First-principles data

r2SCAN+rVV10 predicts that KCeSiS4 in P21/m has a magnetic moment per formula unit of 1.00 μB.

r2SCAN predicts that hexagonal B3 O6 Y1 in P6̄m2, no. 187 has a net moment per formula unit of 0.00 μB.

r2SCAN predicts that orthorhombic Cr1 O4 S1 in Pnma, no. 62 has a M_tot per f.u. of 0.00 μB.

r2SCAN+U predicts that rhombohedral LaFeO3 in R-3c has a magnetic moment of 0.00 μB per formula unit.

r2SCAN+U gives PbCuAsO4 in P-1 a magnetic moment of 0.00 μB/formula unit.

r2SCAN gives Zr₃AlC₂ MAX phase a total spin moment of 0.00 μB per formula unit.

r2SCAN predicts that hexagonal C9 Mo5 Sc4 in P6₃/mmc, no. 194 has a magnetic moment of 0.00 μB per formula unit.

HSE06 predicts that Ca2GaAlO5 in Pnma has a magnetic moment of 0.00 μB/formula unit.

PBEsol gives L10 MnNi in P4/mmm (remark: doubtful: it relaxed to a cell whose proportions differ from the given one's by over 8%) a total magnetic moment of 0.00 μB/formula unit.

LDA gives inverse Heusler Fe₂CoGe a net magnetic moment of 4.75 μB per formula unit.

r2SCAN gives orthorhombic Nb2 Si5 Zr3 in Cmcm, no. 63 a total magnetic moment of 0.00 μB/formula unit.

r2SCAN gives orthorhombic Mg1 Nd1 Sn1 in Pnma, no. 62 (remark: 4f moments left out) a net magnetic moment of 0.68 μB/formula unit.

r2SCAN predicts that tetragonal Al3 As2 Cu1 Se2 in P4̄m2, no. 115 has a total spin moment of 0.00 μB/formula unit.

r2SCAN gives tetragonal Ba1 Tc28 Ti30 in P4/mmm, no. 123 a net magnetic moment of 0.85 μB per formula unit.

r2SCAN+rVV10 predicts that orthorhombic Mg2 Se4 Sn1 in Imma, no. 74 has a net magnetic moment of 0.00 μB per formula unit.

LDA gives cubic Ce1 La1 Mg2 in Fm3̄m, no. 225 (remark: another spin order may be lower) a net magnetic moment of 0.90 μB per formula unit.

HSE06 predicts that tetragonal O5 Ru1 W1 in I4mm, no. 107 (remark: another spin order may be lower) has a M_tot per f.u. of 2.00 μB.

r2SCAN+rVV10 predicts that monoclinic Br4 I2 K2 Pa1 in C2/m, no. 12 has a magnetic moment of 1.00 μB/formula unit.

PBE gives orthorhombic La2 Lu4 Mn23 in Imm2, no. 44 (remark: another spin order may be lower) a total magnetic moment per formula unit of 12.2 μB.

r2SCAN predicts that CaLaGa in P63/mmc has a net magnetic moment of 0.00 μB/formula unit.

r2SCAN gives rhombohedral Ba1 P2 Sn2 in R3̄m, no. 166 a total magnetic moment per formula unit of 0.00 μB.

r2SCAN+U predicts that ilmenite-type CoMnO₃ has a magnetic moment of 0.00 μB/formula unit.

r2SCAN gives orthorhombic Al1 La2 Si2 in Cmcm, no. 63 (remark: the magnetic order is undecided) a magnetic moment of 0.62 μB per formula unit.

r2SCAN gives triclinic As2 Br3 Fe2 N3 in P1, no. 1 a total magnetic moment per formula unit of 0.00 μB.

r2SCAN gives orthorhombic Ba2 Mo1 O4 in Pnma, no. 62 a total spin moment of 0.00 μB/formula unit.

PBE predicts that tetragonal Fe1 O6 Pb2 Ta1 in P4/mmm, no. 123 (remark: other calculations of this phase find no net moment) has a magnetic moment per formula unit of 4.15 μB.

r2SCAN+D4 gives tetragonal I1 N1 Th1 in P4/nmm, no. 129 a magnetic moment of 0.00 μB per formula unit.

r2SCAN gives tetragonal Mg1 N4 Ta2 in P4₁22, no. 91 a magnetic moment per formula unit of 0.00 μB.

r2SCAN+rVV10 predicts that orthorhombic Bi3 Cu1 Sn2 in Imm2, no. 44 has a net magnetic moment of 0.00 μB per formula unit.

r2SCAN gives Li3MgHf8Zr4N16 in Fmm2 a magnetic moment of 0.00 μB per formula unit.

PBEsol gives tetragonal Ge2 Hf2 Na1 Nb2 O1 in P4/nmm, no. 129 a magnetic moment of 0.00 μB per formula unit.

r2SCAN+rVV10 predicts that tetragonal Be3 Cu1 S4 in I4̄2m, no. 121 has a net moment of 0.00 μB/formula unit.